Computed values

Q: What does r2SCAN+rVV10 give for Cl2InO2Sc in Pmm2, #25?
A: The avg. Bader vol. (Sc) is 9.0 Å3, the avg. Bader vol. (In) is 12.7 Å3, the avg. Bader vol. (O) is 14.2 Å3 and the avg. Bader vol. (Cl) is 31.6 Å3.

Q: What does r2SCAN give for the (101) surface of Mn2As in P4/nmm (ending in As over Mn)?
A: The surface energy γ is 1.27 J/m².

Q: What does r2SCAN+rVV10 give for LaSeF(10-12) [P63/mmc]/YSF(0001) [P63/mmc], fit 4?
A: The work of separation (WoS) is 1.32 J/m², the minimum atom–atom distance between film and substrate is 2.30 angstrom and the interfacial dipole is -1.28 eV.

Q: What does mBJ give for ordered Cs0.5Li0.5I in P4/nmm, #129?
A: The theoretical energy band gap is 4.90 eV.

Task: estimate the HSE06 result for the (100) surface plane of As2CuYb in P4/nmm, #129 (9.7 Å slab).
Answer: workfunction 4.46 eV

Task: estimate the optB88-vdW result for Zr_Bi in tetragonal zircon bismuth vanadate in I41/amd, #141 (1 out of 6).
Answer: theoretical maximum gap around the Fermi energy 2.529 eV and theoretical occupied-unoccupied gap 0.000 eV

Q: What does r2SCAN with HSE06 band edges give for F_O in ordered Hf0.5Ti0.5O2 in P2/c, #13 (4g site at (0.24, 0.08, 0.59)) (remark: further charges may be stable)?
A: The (0/+) CTL above the VBM is 3.86 eV and the (0/+) CTL below the CBM is 0.97 eV.

Task: estimate the r2SCAN with HSE06 band edges result for H_i in BaN2O2Si2 in Pbcn, #60.
Answer: (-/+) CTL above the VBM 3.51 eV and (-/+) CTL below the CBM 0.92 eV

Q: What does r2SCAN give for CGeSc3 in Pm-3m, #221?
A: The avg. Bader vol. (Sc) is 11.5 Å3, the avg. Bader vol. (Ge) is 35.7 Å3 and the avg. Bader vol. (C) is 16.9 Å3.

Task: estimate the r2SCAN result for P13Re6 in R-3, #148.
Answer: avg. Bader charge (Re) 0.58 e and avg. Bader charge (P) -0.27 e

Task: estimate the r2SCAN+rVV10 result for RhSSe2Th4 in P2/m, #10.
Answer: theoretical energy band gap 0.00 eV

Task: estimate the r2SCAN with HSE06 band edges result for F_O in ordered Sn0.5Ge0.5O2 in I41md, #109 (8b position, fractional coordinates 0, 0.19, 0.73) (remark: further charges may be stable).
Answer: (0/+) CTL above the VBM 3.04 eV and (0/+) CTL below the CBM 0.01 eV